r²SCAN predicts that Pd11SiIn4 (No. 71) (middle pair) has a density of states within about 0.4 eV of the Fermi energy of 0.350 states/eV per atom.
r2SCAN shifted to the HSE06 gap predicts that KNaCuF6 (P312) has a calculated blueshift of the absorption onset from the bandgap of 0.03 eV, an energy at which direct absorption first reaches 10 per micrometre of 3.47 eV, an optical absorption coefficient for vertical transitions at a wavelength of 589 nm of 2.1 per μm and a η_max of an ideal 0.5 μm thick solar cell (direct transitions only) of 7.0 %.
HSE06 + SOC gives positive charge carriers (holes) in Zr2Ni2InSb (No. 122) a peak thermoelectric power factor per relaxation time at 300 K of 24 ×10¹⁰ W/(m K² s), a peak thermoelectric power factor per relaxation time at 600 K of 47 ×10¹⁰ W/(m K² s) and a peak thermoelectric power factor per relaxation time at 900 K of 62 ×10¹⁰ W/(m K² s).
PBEsol gives Zr12Al5GaN6 (P-62m) a density of states within about 0.4 eV of the Fermi energy of 0.374 states/eV per atom.
r²SCAN predicts that strontium metatantalate (SrTa2O6) (No. 123) has a lowest optical phonon frequency at Γ (imaginary shown as negative) of 65.18 cm-1, a mean clamped-ion dielectric constant of 4.707, an orientation-averaged phonon thermal conductivity at 300 K of 8.575 W/mK, a κL (⊥ c, 300 K) of 9.956 W/mK, an isotropic average of the lattice thermal conductivity tensor at 300 K in the absence of isotopic disorder of 8.582 W/mK and a static refractive index n(0) averaged over directions of 2.170.
r2SCAN+U gives ZnCoFe4O8 (No. 216) a formation energy relative to the convex hull of 6 meV/atom and a ρ of 5.23 g/cm³.
r2SCAN+U predicts that Ba2CuMgMn2F14 (No. 2) has a main component Vzz of the EFG tensor at Mg of -0.86 ×10²¹ V/m², an asymmetry parameter of the electric field gradient at Mg of 0.82, a magnitude of e²qQ/h at the Mg site of 4.15 MHz and a highest NQR transition frequency for Mg of 1.13 MHz.
r²SCAN predicts that LaRhPdP2 (No. 129) has a Re εr at 633 nm wavelength of -0.72 and an imaginary permittivity ε″ at 633 nm of 12.
r2SCAN+rVV10 predicts that SrCaMg2Cl8 (P2/m) has an electron effective mass along [010] of 0.42 mₑ, an effective mass of electrons in the [101] direction of 0.54 mₑ and a conduction-band effective mass at 2° from [10−1] of 1.0 mₑ.
r2SCAN + SOC predicts that mobile electrons in HgCd4O5 (No. 12) (remark: The undoped crystal's own electrons and holes change the coefficient by 10 μV/K or more up to 10²⁰ per cm³ at 300 K, up to 10²⁰ at 600 K and up to 10²⁰ at 900 K, and the second set's often at heavier doping and lower temperature too. Those values, of which some even have their sign reversed, hang on the overlap, and on giving electrons and holes the same relaxation time. r2SCAN can close a real gap) has a Seebeck coefficient α for a doping density of 1e+18/cm³ at 600 K of 30 uV/K, a Seebeck coefficient α for a doping density of 1e+19/cm³ at 600 K of 27 uV/K and a Seebeck coefficient α for a doping density of 1e+20/cm³ at 600 K of 1 uV/K.
G0W0+BSE gives palmierite-type barium orthovanadate (-1% biaxial strain in the (0001) plane) a binding energy of the lowest Q = 0 exciton of 1.947 eV, a lowest bright exciton energy of 4.593 eV and an index of refraction n at a wavelength of 589 nm accounting for electron-hole attraction of 1.937.
r2SCAN with HSE06 band edges gives N_S in Mg2Zn3SeS4 (No. 119) (site 4f at 0 0.5 0.64) an emission FWHM at 300 K for electron capture in charge state 0 of 0.41 eV.
r2SCAN+rVV10 gives TlScTe2 (R3m) a ΔEf of -1.07 eV per atom.
PET-MAD-S 1.6 (machine-learned potential) gives the (110) face of Au2CuSn4 (No. 12) (7.7 Å film) a surface energy of 0.71 J/m^2.
r²SCAN gives NdMn12 (I-4m2) a M_tot (excl. 4f) of 0.00 μB per formula unit.
r2SCAN+rVV10 gives DyBiBr6 (No. 5) a ΔEf of -1.47 eV per atom.
HSE06 gives Vac_Al in chalcopyrite silver aluminum disulfide (No. 122) a trap level Et − Ev (2-/3-) of 1.87 eV and a trap depth Ec − Et (2-/3-) of 1.29 eV.
r2SCAN + SOC predicts that holes in LaPO4 (P21/c) has a Seebeck coefficient α for a doping density of 1e+18/cm³ at 300 K of 657 uV/K, a Seebeck coefficient α for a doping density of 1e+19/cm³ at 300 K of 460 uV/K, a Seebeck coefficient α for a doping density of 1e+20/cm³ at 300 K of 269 uV/K and a Seebeck coefficient α for a doping density of 1e+21/cm³ at 300 K of 119 uV/K.
r²SCAN predicts that BaTe2O6 (No. 63) (at 600 K) has a κph ∥ a of 1.6 W/mK, a κph ∥ b of 0.49 W/mK and a lattice thermal conductivity along the c axis of 1.5 W/mK.
r²SCAN predicts that Mg2Zn3Te5 (R3m) has a ΔEf of -0.74 eV per atom.
HSE06 gives Ca3In2O6 (No. 26) a calculated E_gap of 3.81 eV.
HISS+SOC gives the (001) face of lithium cadmium borate (LiCdBO3) (No. 2) (5.5 Å film) a surface EA of 2.17 eV.
r2SCAN+rVV10 gives CsIn5Te8 (No. 12) an occupied Te 5s band center relative to the valence band maximum of -10.63 eV, a Te 5p PDOS per atom integrated over occupied states of 4.4 and an occupied Te 5p band center relative to the valence band maximum of -2.06 eV.
r²SCAN predicts that YNiAl3 (No. 62) has a Ni–Al nearest-neighbor distance of 2.34 Å and an Y–Al nearest-neighbor distance of 3.02 Å.